Crystal & Space group & Theory & Result \\
\hline
Ag1 Al1 Na2 P2 & Ibam & r²SCAN+rVV10 & cell volume 464.2 Å³; number of atoms in the cell 24 \\
Cl7 Sb1 Zn1 & C2/m & r²SCAN+rVV10 & unit cell volume (Z = 4) 859.3 Å³ \\
Al2 N6 Sc3 Y1 & Cm & r²SCAN & conventional cell volume 318.2 Å³; number of atoms in the cell 24 \\
N2 V1 W1 & Imm2 & PBE & cell volume (8 atoms) 76.25 Å³; volume per atom 9.532 Å³ \\
Be1 Ge1 O4 Rb2 & I4̄ & r²SCAN & unit cell volume 228.3 Å³; number of atoms in the cell 16; volume per atom 14.27 Å³ \\
Cd1 Sb1 Se3 & C2/m & PBE+D3(BJ) & unit-cell volume 543.9 Å³; number of atoms in the cell 20 \\
Al5 Nb1 Ni4 & P4/mmm & MACE-MPA-0 (machine-learned potential) & volume of the unit cell (Z = 1) 128.9 Å³ \\
Cr1 Ga1 Se3 & Fddd & PBE & unit-cell volume (80 atoms) 1778 Å³ \\
Cl7 Mo1 Re1 & P2/c & r²SCAN+U+rVV10 & unit-cell volume 853.6 Å³; number of atoms in the cell 36 \\
arsenic trioxide & Fdd2 & PBE+D2 & unit cell volume 684.0 Å³; number of atoms in the cell 40; volume per atom 17.10 Å³ \\
Au5 Zn1 & P2/m & r²SCAN & volume of the unit cell (6 atoms) 101.9 Å³ \\
Cu1 N2 Ni1 Sr2 & P2₁/c & r²SCAN & volume of the conventional unit cell 632.5 Å³; number of formula units Z 6; volume per atom 17.57 Å³ \\